DFT results

Crystal	Space group	Theory	Remark	Result
CsCl-type TmAu	Pm-3m	r²SCAN+D3	-	conventional cell volume 42.90 Å³; number of atoms in the cell 2
yttrium scandium indium nitride Y₃Sc₂In₃N₈	#8	DFT (LDA)	-	cell volume V 405.6 Å³; number of atoms in the cell 32
FeCu₄Al₅ intermetallic	#12	EAM (force field)	doubtful: it relaxed to a cell whose proportions differ from the given one's by over 8%	unit-cell volume 305.1 Å³; number of atoms in the cell 20
lanthanum yttrium manganese oxide La₃YMn₂O₈	#99	PBE+U	-	volume of the conventional unit cell (14 atoms) 205.9 Å³
scandium oxide Sc₂O	#186	MACE-MPA-0 (machine-learned potential)	-	volume of the unit cell 94.04 Å³; number of atoms in the cell 6; volume per atom 15.67 Å³
CoPtRh2O6	Cmmm	r²SCAN+U	-	cell volume V 219.4 Å³; number of atoms in the cell 20
potassium gold selenide KAu₃Se₂	#164	r²SCAN+rVV10	-	conventional cell volume 161.6 Å³; number of formula units Z 1
BaZn₃ScGaO₇	#186	DFT-r2SCAN	-	unit cell volume 335.4 Å³; number of atoms in the cell 26
cubic KTaO₃	-	BEEF-vdW	-	unit-cell volume (Z = 1) 65.65 Å³
NiZnAl2	P42/mnm	DFT-PBEsol	-	unit cell volume (16 atoms) 236.8 Å³; volume per atom 14.80 Å³
Pd₅Al₃ intermetallic	#65	DFT-PBEsol	-	cell volume V (16 atoms) 226.2 Å³; volume per atom 14.14 Å³
Mn₄VFeAl₂ intermetallic	#123	DFT-PBEsol	doubtful	cell volume V (Z = 1) 92.55 Å³
AgCu₆VMo₅O₂₄	#1	r²SCAN+U	-	unit cell volume 517.6 Å³; number of atoms in the cell 37; volume per atom 13.99 Å³
tin lead gold iodide SnPbAuI₇	#1	SG4	-	volume of the unit cell 374.0 Å³; number of atoms in the cell 10
Pt₂Ag intermetallic	#164	DFT-PBEsol	-	unit cell volume (3 atoms) 46.22 Å³
SC16 GaAs	-	PET-OMAD-S (machine-learned potential)	-	unit cell volume 334.3 Å³; number of formula units Z 8; volume per atom 20.89 Å³